First-principles data

formula & space group & functional & result \\
\hline
Ta4GaGeC2 & P-6m2 & r2SCAN & volume of the conventional unit cell (Z = 1) 113.3 Å³; volume per atom 14.17 Å³ \\
Fe7Co & I4/mmm & r2SCAN & unit cell volume 185.4 Å³; number of atoms in the cell 16; volume per atom 11.59 Å³ \\